AgMoO2(PO4) in P2_1/c, Cl replacing O, site 4e at 0.04 0.16 0.76 | r2SCAN with HSE06 band edges | unpaired-spin count for q = +1 0.00 | unpaired-spin count for q = 0 1
rock-salt CaS, vacancy on the S sublattice | r2SCAN with HSE06 band edges (remark: further charges may be stable) | unpaired-spin count for q = +2 0.00 | unpaired-spin count for q = +1 1 | unpaired-spin count for q = 0 0.00
LaPdSbO6 in P312, Si replacing Sb | r2SCAN with HSE06 band edges (remark: further charges may be stable) | unpaired-spin count for q = 0 1 | unpaired-spin count for q = -1 0.00
tetragonal LiBO2, Mg replacing Li | r2SCAN with HSE06 band edges (remark: further charges may be stable) | unpaired-spin count for q = +1 0.00 | unpaired-spin count for q = 0 1
Ta2Pt3Se8 in Pbam, Br replacing Se, site 4h at 0.07 0.37 0.5 | r2SCAN with HSE06 band edges (remark: further charges may be stable) | unpaired-spin count for q = +1 0.00 | unpaired-spin count for q = 0 1
Dy2O3 in Ia-3, Si replacing O | r2SCAN with HSE06 band edges | unpaired-spin count for q = +4 0.00 | unpaired-spin count for q = +3 1 | unpaired-spin count for q = +2 0.00 | unpaired-spin count for q = 0 0.00 | unpaired-spin count for q = -2 0.00
ordered inverse spinel MgGa2O4 in P4_122, F replacing O, site 8d at 0.01 0.26 0.75 | r2SCAN with HSE06 band edges (remark: further charges may be stable) | unpaired-spin count for q = +1 0.00 | unpaired-spin count for q = 0 1
Rb3Sb2Br9 in P2_1/c, vacancy on the Sb sublattice, site 4e at 0.32 0.51 0.15 | r2SCAN+rVV10 with HSE06 band edges (remark: further charges may be stable) | unpaired-spin count for q = -1 0.00 | unpaired-spin count for q = -2 1 | unpaired-spin count for q = -3 0.00